r²SCAN gives cubic Lu3Ni6Al2 [Im-3m] an E_form of -0.58 eV per atom.
HSE predicts that orthorhombic AgSbTe [Pnma] has an E_form of -0.11 eV per atom.